DFT results

We ran r²SCAN+rVV10 with HSE06 band edges on a barium vacancy defect in BaAl$_2$Te$_4$ [P4/nbm] and found that its (1-/2-) CTL above the VBM is 0.71 eV and its (1-/2-) CTL below the CBM is 1.55 eV.
When nitrogen on the aluminum site in ScAlN$_2$ [Pmc2$_1$] is calculated with r²SCAN with HSE06 band edges, the (2+/0) CTL above the VBM is 1.41 eV, the (2+/0) CTL below the CBM is 2.81 eV and the (3-/4-) CTL above the VBM is 3.09 eV.
When Cl on O's site in PbB4O7 [Pmn21] (site 2a at 0 0.76 0.39) is calculated with r²SCAN with HSE06 band edges (remark: further charges may be stable), the (1+/0) CTL above the VBM is 5.17 eV and the (1+/0) CTL below the CBM is 0.46 eV.
When erbium replacing gallium in Rh2O3(II)-type gallia is calculated with r²SCAN with HSE06 band edges (remark: further charges may be stable; 4f levels left out), the (1+/0) CTL above the VBM is 0.95 eV and the (1+/0) CTL below the CBM is 3.35 eV.